DFT results

Calculations on monoclinic MoCaSiO5 in C2/c with r2SCAN+U yield a constant-volume specific heat (Cv, 298 K) of 0.581 J g⁻¹ K⁻¹.
Calculations on tetragonal K2Cs2TeO5 in P42/mnm with r2SCAN meta-GGA yield a constant-volume specific heat (Cv, 298 K) of 0.384 J g⁻¹ K⁻¹.
Calculations on orthorhombic BPSe4 in I222 with r2SCAN+rVV10 yield a constant-volume specific heat (Cv, 298 K) of 0.355 J g⁻¹ K⁻¹.
Calculations on orthorhombic GeO in Pca21 with r2SCAN+rVV10 yield a constant-volume specific heat (Cv, 298 K) of 0.459 J g⁻¹ K⁻¹.